Computed values

the Rb3PO4 (011) surface (Pnma, no. 62) (outermost layer Rb, subsurface Rb and O, from the bulk band edges) was studied in hybrid DFT (HSE06), where its E_vac − E_CBM equals -0.82 eV.
the Gd3CuSiS7 (11-20) surface (P63, no. 173) (outermost layer Gd (out of GdS), subsurface Gd, S (out of GdS) and S, from the bulk band edges) was studied in hybrid DFT (HSE06), where its E_vac − E_CBM equals 2.00 eV.
the GaAlP2 (100) surface (C2/m, no. 12) (6.4 Å film) was studied in HSE12s, where its E_vac − E_CBM equals 2.94 eV.
the C10H13O11Pr (111) surface (P-1, no. 2) (outermost layer H, subsurface H2O, from the bulk band edges) was studied in r2SCAN+rVV10 (remark: 4f levels left out), where its E_vac − E_CBM equals 3.16 eV.
Within DFT (r2SCAN), the AgF (10-11) surface (P63/mmc, no. 194) (outermost layer half a plane of F, subsurface Ag, from the bulk band edges) is found to have an E_vac − E_CBM of 6.08 eV.
Within WC, the CdSn4Se5 (100) surface (I4/m, no. 87) (18.6 Å film) is found to have an E_vac − E_CBM of 3.78 eV.
the MgC2 (100) surface (P42/mnm, no. 136) (15.7 Å film) was studied in rev-vdW-DF2, where its E_vac − E_CBM equals 4.43 eV.
Within DFT (r2SCAN), the KAsF6 (10-10) surface (R-3m, no. 166) (outermost layer F (out of 3 F), subsurface 2 F (out of 3 F) and KAs, from the bulk band edges) is found to have an E_vac − E_CBM of 3.70 eV.